compound, space group, theory, result
zinc-blende ZnO, -, r2SCAN, unit cell volume 94.80 Å³; number of atoms in the cell 8
Mg2SnSe3, #164, PBE, unit cell volume 140.2 Å³; number of atoms in the cell 6
RbAgCl2, P4/mmm, PBEsol, cell volume (4 atoms) 108.2 Å³
ZnNiSiO4, #63, r2SCAN+U, cell volume V (28 atoms) 284.5 Å³; volume per atom 10.16 Å³
K2TaNbO6, R3m, SevenNet-0 (machine-learned potential), unit cell volume (hexagonal axes) 401.3 Å³; number of formula units Z 3; volume per atom 13.38 Å³
Na2CrMoS4, #10, r2SCAN, conventional cell volume (8 atoms) 146.7 Å³; volume per atom 18.34 Å³
Au4In4Te3Se5, P1, GAM, unit cell volume (16 atoms) 564.3 Å³; volume per atom 35.27 Å³
zircon-type DyVO4, -, r2SCAN0, unit-cell volume (24 atoms) 313.0 Å³
MgCdS2, #122, PBEsol, cell volume 377.1 Å³; number of formula units Z 4
Pt3Zn, #139, LDA, volume of the unit cell (8 atoms) 114.2 Å³
CsC4O3N2H4Br, P21/c, r2SCAN, cell volume 874.2 Å³; number of atoms in the cell 60
Nb2MoNi, #123, MACE-MPA-0 (machine-learned potential), unit cell volume 62.96 Å³; number of formula units Z 1
NaTmS2O8, #11, PBEsol, unit cell volume (24 atoms) 307.9 Å³
ordered Ga0.75Al0.25N, #6, HSE06, unit cell volume (8 atoms) 88.96 Å³
GeSi2N4, #122, PBE, cell volume (Z = 4) 293.4 Å³
TlCdHfF7, #63, r2SCAN, unit cell volume (40 atoms) 639.6 Å³
Zn3STe2, P3m1, GAM, unit cell volume 333.0 Å³; number of formula units Z 2
LaPdCuLi, R3m, HISS+SOC, "unit-cell volume (hexagonal axes, 12 atoms) 248.5 Å³"
Hf2GaSi3, R-3m, optB88-vdW, unit cell volume (hexagonal axes) 290.4 Å³; number of formula units Z 3
LaIr2SnSb, #129, r2SCAN, unit-cell volume (Z = 2) 219.9 Å³
Hf4CAs, #109, r2SCAN+rVV10, volume of the conventional unit cell (Z = 4) 467.0 Å³; volume per atom 19.46 Å³
Nb3Ga4, #71, PBEsol, unit cell volume (Z = 2) 224.8 Å³
WIr, #123, r2SCAN, cell volume (2 atoms) 29.76 Å³; volume per atom 14.88 Å³
ordered Ge0.5Si0.5O2, #5, MACE-MPA-0 (machine-learned potential), unit cell volume 396.0 Å³; number of atoms in the cell 24
Y8Ge5Sb, #82, r2SCAN, volume of the conventional unit cell 707.3 Å³; number of atoms in the cell 28
CdI2-type NiO2, -, rVV10, cell volume 29.97 Å³; number of formula units Z 1
LaPdGe, #187, r2SCAN, conventional cell volume 68.10 Å³; number of formula units Z 1
HfZr2TiO8, I4/mmm, PBEsol, volume of the unit cell 248.6 Å³; number of formula units Z 2
WTi2S6, #187, LDA, volume of the conventional unit cell 158.9 Å³; number of formula units Z 1
PdSn4, #68, PET-OMat-S (machine-learned potential), volume of the unit cell 498.0 Å³; number of formula units Z 4
SbTeI, #12, r2SCAN+D4, volume of the unit cell 435.2 Å³; number of atoms in the cell 12
PtNi5Al2, R-3m, PBEsol, unit cell volume (hexagonal axes) 281.9 Å³; number of formula units Z 3